Calculated properties

Q: What does r2SCAN+rVV10 give for KSnS3 (P-1)?
A: The calculated density is 3.22 g/cm3, the energy relative to the most stable decomposition products is 22 meV/atom and the E_coh per atom is 3.52 eV per atom.

Q: What does r2SCAN+rVV10 give for Ga3Bi5 (#53)?
A: The V/N is 28.9 Å^3/atom.

Task: estimate the r2SCAN+rVV10 shifted to the HSE06 gap result for NaCl·H2O (#51).
Answer: refractive index in the long-wavelength limit 1.52, high-frequency dielectric constant 2.32, 589 nm refractive index 1.54, static electronic birefringence 0.057, 589 nm birefringence 0.060 and ν_d 55

Q: What does r2SCAN give for La2Ni5Si3 (Ibam)?
A: The bare intraband plasma frequency ħω_p is 2.67 eV, the unscreened plasma energy (minimum over polarisation directions) is 2.10 eV, the ħω of the lowest plasmon is 14.82 eV, the plasmonic quality factor −ε_1/ε_2 at 633 nm is 0.29, the solar absorptance of an opaque sample is 40 % and the visible light transmittance of a 10 nm film is 33 %.

Task: estimate the r2SCAN+U result for RbCaCeBr6 (#163).
Answer: V_zz at the Rb nucleus -0.31 ×10²¹ V/m², electric field gradient asymmetry η at the rubidium nucleus 0.00, Rb NQCC (absolute value) 0.993 MHz, highest ν_NQR(Rb) 0.497 MHz, V_zz at the Ca nucleus 0.009 ×10²¹ V/m² and electric field gradient asymmetry η at the calcium nucleus 0.00

Q: What does r2SCAN give for Nb13Au3 (#47)?
A: The ε″ (interband, 3 eV) is 15 and the ε″ (interband, 5 eV) is 11.

Q: What does PBEsol give for Ba3SrMg4 (#123) (+3% [001] uniaxial strain, lateral dimensions fixed)?
A: The density of states within about 0.2 eV of the Fermi energy is 0.866 states/eV per atom and the uniaxial stress (tension positive) is 0.603 GPa.

Q: What does r2SCAN+rVV10 give for C16H12Br2N4Zn (#2)?
A: The shortest C–H distance is 1.08 angstrom, the shortest C–N distance is 1.31 angstrom, the shortest Zn–N distance is 2.06 angstrom and the shortest Zn–Br distance is 2.37 angstrom.